{"compound": "Lu2Cd3Sn3", "space_group": "R-3m", "system": "wavelength: 633, thickness: 10", "method": "r2SCAN meta-GGA", "CIELAB yellow-blue coordinate b*": 3, "C*": 4, "fraction of incident solar radiation absorbed by a flat surface [%]": 28, "visible light transmission (VLT) at 10 nm film thickness [%]": 16, "width of the spectral range with hyperbolic behavior [eV]": 0.00, "reflectance contrast between polarisations at 633 nm [points]": 4}
{"compound": "KIrB", "space_group": "P4/nmm", "system": "wavelength: 633, thickness: 10", "method": "GGA-PBEsol", "CIELAB yellow-blue coordinate b*": -2, "C*": 5, "fraction of incident solar radiation absorbed by a flat surface [%]": 69, "visible light transmission (VLT) at 10 nm film thickness [%]": 65, "width of the spectral range with hyperbolic behavior [eV]": 0.05, "reflectance contrast between polarisations at 633 nm [points]": 11}
{"compound": "dinickel phosphide", "space_group": "Fm-3m", "system": "wavelength: 633, thickness: 10", "method": "GGA-PBEsol", "CIELAB yellow-blue coordinate b*": 0.00, "C*": 1, "fraction of incident solar radiation absorbed by a flat surface [%]": 38, "visible light transmission (VLT) at 10 nm film thickness [%]": 40, "width of the spectral range with hyperbolic behavior [eV]": 0.00, "reflectance contrast between polarisations at 633 nm [points]": 0}
{"compound": "ZrCuSi", "space_group": "P6_3/mmc", "system": "wavelength: 633, thickness: 10", "method": "GGA-PBEsol", "CIELAB yellow-blue coordinate b*": 4, "C*": 5, "fraction of incident solar radiation absorbed by a flat surface [%]": 48, "visible light transmission (VLT) at 10 nm film thickness [%]": 29, "width of the spectral range with hyperbolic behavior [eV]": 0.00, "reflectance contrast between polarisations at 633 nm [points]": 5}
{"compound": "CaAu3P2", "space_group": "P6_3/mmc", "system": "wavelength: 633, thickness: 10", "method": "GGA-PBEsol", "CIELAB yellow-blue coordinate b*": -2, "C*": 5, "fraction of incident solar radiation absorbed by a flat surface [%]": 55, "visible light transmission (VLT) at 10 nm film thickness [%]": 35, "width of the spectral range with hyperbolic behavior [eV]": 0.18, "reflectance contrast between polarisations at 633 nm [points]": 8}
{"compound": "Li3MgPd2Si2", "space_group": "R3m", "system": "wavelength: 633, thickness: 10", "method": "GGA-PBEsol", "CIELAB yellow-blue coordinate b*": 63, "C*": 65, "fraction of incident solar radiation absorbed by a flat surface [%]": 27, "VLT of a 10 nm film [%]": 80, "width of the spectral range with hyperbolic behavior [eV]": 0.00}
{"compound": "Na2Sr2Hg", "space_group": "I4/mmm", "system": "wavelength: 633, thickness: 10", "method": "GGA-PBEsol", "CIELAB yellow-blue coordinate b*": 7, "C*": 8, "fraction of incident solar radiation absorbed by a flat surface [%]": 27, "visible light transmission (VLT) at 10 nm film thickness [%]": 62, "width of the spectral range with hyperbolic behavior [eV]": 0.00, "reflectance contrast between polarisations at 633 nm [points]": 3}
{"compound": "Ca2MgCuSb4", "space_group": "P-4m2", "system": "wavelength: 633, thickness: 10", "method": "GGA-PBEsol", "CIELAB yellow-blue coordinate b*": -8, "C*": 12, "fraction of incident solar radiation absorbed by a flat surface [%]": 45, "visible light transmission (VLT) at 10 nm film thickness [%]": 44, "width of the spectral range with hyperbolic behavior [eV]": 0.64, "reflectance contrast between polarisations at 633 nm [points]": 1}
{"compound": "CsKAu", "space_group": "Pnma", "system": "wavelength: 633, thickness: 10", "method": "r2SCAN meta-GGA", "CIELAB yellow-blue coordinate b*": 46, "C*": 49, "fraction of incident solar radiation absorbed by a flat surface [%]": 59, "visible light transmission (VLT) at 10 nm film thickness [%]": 80, "width of the spectral range with hyperbolic behavior [eV]": 0.00, "reflectance contrast between polarisations at 633 nm [points]": 5}
{"compound": "Cs3In4Bi4", "space_group": "I4/mmm", "system": "wavelength: 633, thickness: 10", "method": "r2SCAN+rVV10", "CIELAB yellow-blue coordinate b*": 4, "C*": 5, "fraction of incident solar radiation absorbed by a flat surface [%]": 57, "visible light transmission (VLT) at 10 nm film thickness [%]": 34, "width of the spectral range with hyperbolic behavior [eV]": 0.53, "reflectance contrast between polarisations at 633 nm [points]": 23}
{"compound": "K2Cu3Se3", "space_group": "P-62m", "system": "wavelength: 633, thickness: 10", "method": "r2SCAN meta-GGA", "CIELAB yellow-blue coordinate b*": -16, "C*": 16, "fraction of incident solar radiation absorbed by a flat surface [%]": 64, "visible light transmission (VLT) at 10 nm film thickness [%]": 96, "width of the spectral range with hyperbolic behavior [eV]": 1.08, "reflectance contrast between polarisations at 633 nm [points]": 11}
{"compound": "Pd8Pt11Zn5", "space_group": "P4/mmm", "method": "r2SCAN meta-GGA", "CIELAB yellow-blue coordinate b*": 5, "plasma energy (minimum over polarisation directions) [eV]": 3.35, "fraction of incident solar radiation absorbed by a flat surface [%]": 27, "negative of the ratio of the real to the imaginary part of the permittivity at 633 nm": 0.80, "reflectance at 633 nm [%]": 71, "visible light transmission (VLT) at 10 nm film thickness [%]": 24}
{"compound": "Lu3Br8", "space_group": "P-3m1", "system": "wavelength: 633, thickness: 10", "method": "r2SCAN+rVV10", "CIELAB yellow-blue coordinate b*": -6, "C*": 6, "fraction of incident solar radiation absorbed by a flat surface [%]": 83, "VLT of a 10 nm film [%]": 97, "width of the spectral range with hyperbolic behavior [eV]": 0.73}
{"compound": "KCu4P2", "space_group": "R-3m", "system": "wavelength: 633, thickness: 10", "method": "r2SCAN+rVV10", "CIELAB yellow-blue coordinate b*": -6, "C*": 7, "fraction of incident solar radiation absorbed by a flat surface [%]": 56, "visible light transmission (VLT) at 10 nm film thickness [%]": 42, "width of the spectral range with hyperbolic behavior [eV]": 1.09, "reflectance contrast between polarisations at 633 nm [points]": 4}
{"compound": "ordered NbSe0.5S1.5", "space_group": "P-3m1", "system": "wavelength: 633, thickness: 200", "method": "GGA-PBEsol", "CIELAB yellow-blue coordinate b*": 9, "C*": 12, "fraction of incident solar radiation absorbed by a flat surface [%]": 55, "visible light transmission (VLT) at 200 nm film thickness [%]": 0.0, "width of the spectral range with hyperbolic behavior [eV]": 0.00, "reflectance contrast between polarisations at 633 nm [points]": 24}
{"compound": "SrPd2Si2", "space_group": "I4/mmm", "system": "wavelength: 800, thickness: 10", "method": "GGA-PBEsol", "CIELAB yellow-blue coordinate b*": 25, "C*": 25, "fraction of incident solar radiation absorbed by a flat surface [%]": 37, "visible light transmission (VLT) at 10 nm film thickness [%]": 51, "width of the spectral range with hyperbolic behavior [eV]": 0.00, "reflectance contrast between polarisations at 800 nm [points]": 14}